DFT results

## LaPdNiSb2 [P4/nmm]
PBEsol results
unit cell volume (Z = 2): 207.8 Å³